crystal	symmetry	functional	remark	total spin moment [μB/formula unit]
tetragonal Mg2CuZnO4 (magnesium copper zinc oxide)	P4mm, No. 99	PBE	another spin order may be lower	0.79
monoclinic Pd6Pt3Cu intermetallic	P21/m, No. 11	r2SCAN	-	2.04
NaTbTe2	R-3m	HSE06	another spin order may be lower	6.0
Mn3ZrS5	Cmcm	r²SCAN+rVV10	-	0.00
cubic W3Al intermetallic	Pm-3n, No. 223	r2SCAN	-	0.00
hexagonal Ti3Mn2Ga3 intermetallic	P-62m, No. 189	r2SCAN	-	3.58
CuAu-I ordered InGaAs2	P-4m2	HSE06	-	0.00
monoclinic Ti4Sn2O9 (titanium tin oxide)	C2, No. 5	r2SCAN	-	2.00
tetragonal Cu32Hg15BeO64 (copper mercury beryllium oxide)	I-4, No. 82	r²SCAN+U	-	0.00
rhombohedral TaZr4Hf3C4N4	R-3m, No. 166	r2SCAN	-	0.00
cubic Ni2GaSi (nickel gallium silicide)	Fm-3m, No. 225	r2SCAN	-	0.00
Gd3SbO3	C2/m	r2SCAN	-	0.00
triclinic BaMg8Cd3S12 (barium magnesium cadmium sulfide)	P1, No. 1	r²SCANh	-	0.00
hexagonal Cs2Pd3Bi7 intermetallic	P6mm, No. 183	r2SCAN	-	0.00
orthorhombic Sc3NiC4 (scandium nickel carbide)	Immm, No. 71	r2SCAN	-	0.00
monoclinic Co2ClF3	C2/m, No. 12	r²SCAN+U+rVV10	-	0.00
monoclinic AgNaGeF6	P21/c, No. 14	HSE06	-	0.00
monoclinic IrBiAs (iridium bismuth arsenide)	P21/c, No. 14	r2SCAN	-	0.00
monoclinic V2Ba3Ge4O14	C2, No. 5	r2SCAN	-	0.00
hexagonal Zr6MoTe2 (zirconium molybdenum telluride)	P-62m, No. 189	r2SCAN	-	1.19
monoclinic CrRh2Pt intermetallic	C2/m, No. 12	AM05+SOC	another spin order may be lower	1.68
monoclinic TlCoInCl6 (thallium cobalt indium chloride)	C2, No. 5	r²SCAN+U+rVV10	-	0.00
Li2Pb2Te3	R-3m	r²SCAN+rVV10	-	0.00
tetragonal ZrMn4P2 (zirconium manganese phosphide)	P4/nmm, No. 129	r2SCAN	-	0.00